Calculated properties

formula; symmetry; functional; result
FrNa2Cu3P2; R-3m; DFT (r2SCAN); "unit cell volume (hexagonal axes) 567.3 Å³; number of formula units Z 3"
orthorhombic FeSn₃; Cmce; DFT (PBE); unit cell volume (32 atoms) 704.3 Å³
hexagonal O₃S₄Sr₃Ta₂; P6₃; DFT (r2SCAN); "unit cell volume (24 atoms) 498.5 Å³; volume per atom 20.77 Å³"
orthorhombic Nb₂O₁₅Ti₂Y₄; Imm2; DFT (r2SCAN); "unit cell volume (Z = 2) 531.3 Å³; volume per atom 11.55 Å³"
cubic Co₇Fe; Fm-3m; revTPSS; "unit cell volume 337.6 Å³; number of formula units Z 4"
B2 AgSc; Pm-3m; DFT (r2SCAN); "unit cell volume 39.79 Å³; number of formula units Z 1"
orthorhombic Hf₃O₈Si; Immm; DFT (LDA); "unit cell volume 259.3 Å³; number of atoms in the cell 24"
hexagonal Al₅C₃N; P6₃mc; DFT (r2SCAN); "unit cell volume (Z = 2) 203.2 Å³; volume per atom 11.29 Å³"
La3CuSnSe7; P63; DFT (r2SCAN); unit cell volume (24 atoms) 640.4 Å³
monoclinic N₅ThY₄; C2/m; DFT (r2SCAN); "unit cell volume 304.8 Å³; number of atoms in the cell 20"
tetragonal CdHg₂Se₅Zn₂; I-4m2; r²SCAN+D4; "unit cell volume 524.1 Å³; number of atoms in the cell 20"
rhombohedral F₃Ir; R-3c; DFT (PBEsol); "unit cell volume (hexagonal axes) 290.8 Å³; number of formula units Z 6"
rhombohedral AgF₆Na; R-3; DFT (PBEsol); unit cell volume (hexagonal axes, Z = 3) 350.4 Å³
monoclinic GeS₄Si; C2; DFT (PBEsol); unit cell volume (48 atoms) 1081 Å³
HfCoNiSi3; R3m; PET-OMat-S (machine-learned potential); "unit cell volume (hexagonal axes) 262.8 Å³; number of atoms in the cell 18"
monoclinic As₂BGa₂N; Cm; r²SCAN+D3(BJ)-ATM; "unit cell volume 186.9 Å³; number of formula units Z 2"
tetragonal GaSe₂Tl; I4/mcm; DFT (r2SCAN); "unit cell volume (Z = 4) 427.2 Å³; volume per atom 26.70 Å³"
rhombohedral La₂MgO₆Ti; R-3; MACE-MPA-0 (machine-learned potential); unit cell volume (hexagonal axes, Z = 3) 372.2 Å³
Ag3RhF8; C222; DFT (r2SCAN); "unit cell volume 397.7 Å³; number of atoms in the cell 24"
hexagonal HfNaS₂; P6₃/mmc; rev-vdW-DF2; "unit cell volume (8 atoms) 154.5 Å³; volume per atom 19.31 Å³"
cubic AsGa₄P₃; P-43m; DFT (r2SCAN); "unit cell volume 166.8 Å³; number of formula units Z 1; volume per atom 20.85 Å³"
monoclinic Ge₃Mg₄SiSr₄; Pm; DFT (LDA); unit cell volume (12 atoms) 289.6 Å³
cubic PtSnTe; P2₁3; hybrid DFT (HSE06); "unit cell volume 275.5 Å³; number of formula units Z 4"
hexagonal AsSc₂; P-62m; optB88-vdW; "unit cell volume 179.0 Å³; number of atoms in the cell 9"
orthorhombic IrSiW; Pnma; DFT (PBE); "unit cell volume (12 atoms) 172.4 Å³; volume per atom 14.37 Å³"
orthorhombic Ag₅S₄Sb; Cmc2₁; vdW-DF3-opt2; "unit cell volume 823.6 Å³; number of formula units Z 4"
L10 PtZn; -; DFT (PBEsol); unit cell volume (2 atoms) 27.91 Å³
orthorhombic CdMg₂Se₂Te; Cmc2₁; PET-MAD-S 1.6 (machine-learned potential); "unit cell volume 702.0 Å³; number of atoms in the cell 24"
trigonal Bi₂O₆Sr; P-31m; DFT (PBEsol); "unit cell volume 143.6 Å³; number of formula units Z 1"
triclinic AlCa₂Sn₃; P1; hybrid DFT (HSE06); unit cell volume (6 atoms) 161.8 Å³
rhombohedral PtRu₃; R-3m; DFT (r2SCAN); "unit cell volume (hexagonal axes) 670.6 Å³; number of formula units Z 12"
orthorhombic FeTa₁₄W; Cmmm; DFT (r2SCAN); "unit cell volume 558.7 Å³; number of formula units Z 2; volume per atom 17.46 Å³"